DFT results

r²SCAN+rVV10 with HSE06 band edges run on Fm-3m Mg2Si(110) on F-43m ScAuSn(110) finished: valence-band offset (film minus the substrate) = -0.807 eV, conduction-band offset (film minus the substrate) = -0.425 eV
r²SCAN+rVV10 with HSE06 band edges run on tetragonal BaSe3(100) covered by hexagonal MnTe(0001) finished: valence-band offset (film minus the substrate) = 1.33 eV, conduction-band offset (film minus the substrate) = 0.54 eV
r²SCAN+rVV10 with HSE06 band edges run on cubic Si(110) covered by orthorhombic Ag2SiO3(001) finished: valence-band offset (film minus the substrate) = -0.980 eV, conduction-band offset (film minus the substrate) = -0.0764 eV
r²SCAN+rVV10 with HSE06 band edges run on cubic CdTe(110) covered by cubic Si(110) finished: valence-band offset (film minus the substrate) = 0.84 eV, conduction-band offset (film minus the substrate) = 0.66 eV [experiment: the interface of Si with CdTe: valence band offset 0.75 eV (Si's edge is the higher, photoemission), conduction band offset 0.42 eV (in size, amorphous Si on cleaved CdTe, photoemission)]